Crystal; Symmetry; Functional; Remark; E_form [eV per atom]; measured
cubic NNa3; Pm-3m, cubic; r2SCAN+rVV10; -; 0.19; -
RbN3; R-3m; r2SCAN+D3(BJ); doubtful: it includes the strain energy of another functional's geometry; -0.19; RbN3 (I4/mcm): formation enthalpy = -0.29 kJ/mol
K4MgSb2; R-3m; r2SCAN+rVV10; -; -0.53; -
NbPdSi; Pnma; GGA-PBE; -; -0.69; -
tetragonal Ba2NbO6Ti; P4/mmm, tetragonal; RPBE; doubtful: it includes the strain energy of another functional's geometry; -2.95; -
orthorhombic ClLi2N3; C222, orthorhombic; GGA-PBE; -; -0.68; -
hexagonal AgGePd; P-62m, hexagonal; GGA-PBEsol; -; -0.23; -
rhombohedral C2MoTiW; R3m, rhombohedral; GGA-PBEsol; -; -0.28; -